Calculated properties

Formula; Symmetry; Case; Method; Conduction-band effective mass [m0]
CsPbInBr5Cl; P1; at 3 GPa; r2SCAN; 0.68
rhombohedral MgHgS₂; No. 166; -; r2SCAN; 0.29